Calculated properties

- Cs2PoI6 (space group Fm-3m), (111) surface, 13.5 Å film: HSEsol surface ionization potential 6.50 eV
- TeSe2 (space group R-3m): r2SCAN+SOC (remark: The undoped crystal's own electrons and holes change the coefficient by 10 μV/K or more up to 10¹⁹ per cm³ at 300 K, up to 10²⁰ at 600 K and up to 10²⁰ at 900 K, and the second set's often at heavier doping and lower temperature too. Those values, of which some even have their sign reversed, hang on the gap, and on giving electrons and holes the same relaxation time. r2SCAN usually makes a gap too narrow. HSE06 gives these bands a gap of 0.32 eV) intrinsic carrier concentration at 300 K 5.3e+17 per cm³, intrinsic carrier concentration at 600 K 6.7e+18 per cm³, intrinsic carrier concentration at 900 K 2.3e+19 per cm³
- Ba3Ti2Ta2O12 (space group Pn-3m): HSE06 ΔE_f -3.12 eV/atom
- LaMg11 (space group I4_1/amd): r²SCAN D(E_F) 0.38 per eV per atom
- calcium sulphite (space group P2_1/m): r²SCAN shear modulus G 33.9 GPa, Young's modulus 87.9 GPa, Poisson's ratio 0.30, ρ 3.18 g cm⁻³, hydrostatic bulk modulus 68.7 GPa, universal elastic anisotropy index 1.9
- YFeIrSi2 (space group I-4m2), (100) surface plane, 6.0 Å thick layer: r²SCAN surface energy γ 2.08 J/m^2
- wurtzite AlN (space group P63mc), C on N's site next to Zn on Al's site: HSE06 (remark: shallow levels aren't counted) minimum stable defect charge q -2 e
- NbO(AsO4) (space group P4/n), As-site vacancy: r2SCAN with HSE06 band edges (remark: further charges may be stable) number of singly occupied orbitals in the +3 charge state 0.00, number of singly occupied orbitals in the +2 charge state 1, number of singly occupied orbitals in the 0 charge state 1, number of singly occupied orbitals in the -1 charge state 2, number of singly occupied orbitals in the -2 charge state 1, number of singly occupied orbitals in the -3 charge state 0.00
- PtNi4Al5 (space group P4/mmm): GGA-PBEsol lowest optical phonon frequency at Γ (imaginary shown as negative) 69.91 1/cm, 300 K lattice-scattering resistivity in the basal plane 9.906 μΩ·cm, phonon-induced electrical resistivity in the c direction at 300 K 14.18 μΩ·cm, total EPC strength λ 0.576, electronic mean free path at T = 300 K 11.98 nm
- CaZnCoF6 (space group P-31c): r2SCAN+U vibrational Helmholtz energy A_vib at 50 K 47 meV atom⁻¹, vibrational Helmholtz energy A_vib at 100 K 45 meV atom⁻¹, vibrational Helmholtz energy A_vib at 200 K 33 meV atom⁻¹, vibrational Helmholtz energy A_vib at 298 K 12 meV atom⁻¹, vibrational Helmholtz energy A_vib at 600 K -93 meV atom⁻¹, vibrational Helmholtz energy A_vib at 1000 K -290 meV atom⁻¹
- K8TiP4 (space group Fd-3m): HSE06 calculated E_gap 1.26 eV
- Heusler Ni2VSn: r2SCAN0 (remark: in its own antiferromagnetic order) net magnetic moment μ 0.00 Bohr magnetons per atom
- CrTi5N6 (space group C2/m): r²SCAN orbital-resolved DOS at E_F for Cr 3d (eV⁻¹ per Cr atom) 0.26, orbital-resolved DOS at E_F for Ti 3d (eV⁻¹ per Ti atom) 0.60, orbital-resolved DOS at E_F for N 2p (eV⁻¹ per N atom) 0.083
- amorphous 37.9Al2O3·44.1SiO2·17.9TiO2: r2SCAN+rVV10 (remark: a learned potential made the glass) mass density 2.904 g cm⁻³, Young's modulus 106.081 GPa, average coordination number of the cations 4.434, mean bond distance 1.766 Å, ΔE_form -3.108 eV/atom
- La3Pt6Ga2 (space group Im-3m): r²SCAN Ga quadrupolar coupling magnitude 33.6 MHz, highest pure quadrupole resonance frequency of gallium 16.8 MHz
- Zn3Al2SeS5 (space group R3): r²SCAN second-order elastic constant C15 -0.6 GPa
- ReC2O2I2 (space group R-3): r2SCAN+rVV10 second-order elastic constant C11 18.7 GPa, second-order elastic constant C12 4.1 GPa, second-order elastic constant C13 4.8 GPa, second-order elastic constant C33 27.4 GPa, second-order elastic constant C44 3.9 GPa, second-order elastic constant C14 0.7 GPa
- Pa3TeBr7 (space group P3m1): r2SCAN+rVV10 net magnetic moment μ 0.55 Bohr magnetons per atom
- Zn2Sn2Sb3P (space group C2): r2SCAN+rVV10 max. principal κ_L (300 K, BTE, r2SCAN) 10.95 W m-1 K-1
- In3SbP2As2 (space group Amm2): r²SCAN lowest optical phonon frequency at Γ (imaginary shown as negative) 28.83 1/cm
- In4C3 (space group I-43d): r²SCAN ΔE_f 0.94 eV/atom
- P63/mmc BN(0001) on C2/m Sc2Si2O7(110): r2SCAN+rVV10 with HSE06 band edges valence band offset of BN with respect to Sc2Si2O7 1.74 eV, conduction band offset of BN with respect to Sc2Si2O7 0.868 eV
- α-Cs2MoO4 (space group Pnma): r2SCAN shifted to the HSE06 gap zero-frequency electronic refractive index 1.75, high-frequency dielectric constant 3.07, real part of the complex refractive index at 589 nm 1.78, Δn(λ → ∞) 0.012, birefringence at 589 nm 0.013, Abbe no. 38
- MnTi2S6 (space group P-3m1): r2SCAN+rVV10 (remark: the magnetic order is undecided) maximum local magnetic moment 3.04 μB, spontaneous magnetization 0.21 T, magnetic energy difference ΔE = E_other − E_FM (lowest-energy other order) 0.0 meV per magnetic atom
- CaPdSi (space group P2_1/c): r²SCAN second-order elastic constant C11 120 GPa, second-order elastic constant C12 23.0 GPa, second-order elastic constant C13 53.6 GPa, second-order elastic constant C22 97.5 GPa, second-order elastic constant C23 65.5 GPa, second-order elastic constant C33 122 GPa
- Pmmm KAuO2(010) on F-43m CdS(100): r2SCAN+rVV10 work of separation 0.65 J/m^2, smallest cross-interface atomic separation 2.36 Å, interface dipole potential -2.88 eV
- PdAgTl (space group P6_3/mmc): r2SCAN+rVV10 average volume per atom 18.2 Å^3/atom
- CsRbCo2Cl8 (space group P-1): r2SCAN+U+rVV10 hole mass along an axis tilted 13° from [11−1] 3.6 m0, hole effective mass at 21° from the b axis 12 m0
- ScHfSnC (space group P-6m2): r²SCAN second-order elastic constant C11 248 GPa, second-order elastic constant C12 63.3 GPa, second-order elastic constant C13 60.4 GPa, second-order elastic constant C33 237 GPa, second-order elastic constant C44 75.4 GPa
- α-cristobalite germanium(IV) oxide: r²SCAN square root of the per-axis mean-square displacement (MSD) of Ge at 298 K 0.093 Å, square root of the per-axis mean-square displacement (MSD) of O at 298 K 0.121 Å
- LaPt2Ge2 (space group P4/nmm), (101) surface, ending in half a plane of La over PtGe: r²SCAN outward relaxation of surface La atoms relative to the slab center -0.31 Å
- Cd2Si2AsP3 (space group C2): r2SCAN shifted to the HSE06 gap refractive index at 589 nm for light polarized at 8° to a 3.47, RI at 589 nm (along b) 3.49, principal refractive index at 589 nm (axis nearly normal to the ab plane) 3.50